DFT results

LiCrGeO₄ (space group P4₁22) (temperature: 300) was studied in Boltzmann equation in r2SCAN, where its r2SCAN Boltzmann-equation mean phonon linewidth relative to frequency at room temperature equals 0.70 % and its off-diagonal share of the lattice thermal conductivity at room temperature from r2SCAN Boltzmann transport equals 2.00 %. Sc₂SnTe₄ (space group Pnma) (temperature: 300) was studied in Boltzmann equation in r2SCAN, where its r2SCAN Boltzmann-equation mean phonon linewidth relative to frequency at room temperature equals 17.78 %.